Calculated properties

Compound, Symmetry, Method, Remark, Result
Zr6NbAl5, "P2/m, No. 10", r2SCAN, -, volume of the conventional unit cell 233.6 Å³; number of formula units Z 1; volume per atom 19.47 Å³
LiSnP, "R-3m, No. 166", SevenNet-0 (machine-learned potential), -, volume of the conventional unit cell (hexagonal axes) 379.2 Å³; number of formula units Z 6
Na5LaO4, "Pmmn, No. 59", r2SCAN0, -, volume of the conventional unit cell (Z = 2) 333.4 Å³
TiCoCuAl, "Pmm2, No. 25", r2SCAN, -, volume of the conventional unit cell 51.84 Å³; number of atoms in the cell 4
cubic perovskite strontium ferrate(IV), -, r2SCAN, -, volume of the conventional unit cell 56.04 Å³; number of atoms in the cell 5
HfCr5Ga2, "P-4m2, No. 115", MACE-MPA-0 (machine-learned potential), -, volume of the conventional unit cell (8 atoms) 107.8 Å³; volume per atom 13.47 Å³
ScPt5, P6/mmm, PBEsol, -, volume of the conventional unit cell (6 atoms) 103.4 Å³
KTlTi2V2O10, "Pna2_1, No. 33", r2SCAN+U, -, volume of the conventional unit cell (64 atoms) 967.0 Å³; volume per atom 15.11 Å³
CuMg26Se27, "Fm-3m, No. 225", r2SCAN, -, volume of the conventional unit cell 4402 Å³; number of atoms in the cell 216; volume per atom 20.38 Å³
SmCoAl, "Pnma, No. 62", PBE, -, volume of the conventional unit cell (12 atoms) 223.0 Å³
Au2HgSiS2Se2, Fmm2, r2SCAN0, -, volume of the conventional unit cell 747.4 Å³; number of formula units Z 4
CsCl-type MgRh, -, PBEsol, -, volume of the conventional unit cell 29.27 Å³; number of atoms in the cell 2
Er2H2IBr3, "P3m1, No. 156", r2SCAN+rVV10, -, volume of the conventional unit cell 179.8 Å³; number of atoms in the cell 8; volume per atom 22.47 Å³
Mg5BeNiS8, "Immm, No. 71", HSE06, -, volume of the conventional unit cell (Z = 2) 520.0 Å³
α-sodium azide, -, PBEsol, -, volume of the conventional unit cell 115.8 Å³; number of atoms in the cell 8
C10H4F2O2S, "Pnma, No. 62", optPBE-vdW, -, volume of the conventional unit cell 861.1 Å³; number of atoms in the cell 76
MgHg2ZnSeTe3, "Cm, No. 8", HISS, -, volume of the conventional unit cell 496.6 Å³; number of formula units Z 2
Ti5Ga2, "C2/m, No. 12", PBEsol, -, volume of the conventional unit cell (14 atoms) 220.4 Å³
AuRhO2, "P6_3/mmc, No. 194", N12, -, volume of the conventional unit cell (Z = 2) 100.5 Å³
Ga4SbAs2P, "P-42m, No. 111", PET-OMat-S (machine-learned potential), -, volume of the conventional unit cell 196.4 Å³; number of formula units Z 1
Fe3IrPtNi, "P4mm, No. 99", PBEsol, not the ground state, volume of the conventional unit cell 75.38 Å³; number of formula units Z 1; volume per atom 12.56 Å³
Mg2Sr, I41/amd, PBEsol, -, volume of the conventional unit cell (12 atoms) 365.7 Å³; volume per atom 30.47 Å³
potassium iodide (KI), "Fm-3m, No. 225", PBE, -, volume of the conventional unit cell (8 atoms) 369.5 Å³
Li3Fe3NbO8, R-3m, MACE-MPA-0 (machine-learned potential), -, "volume of the conventional unit cell (hexagonal axes, Z = 3) 487.3 Å³"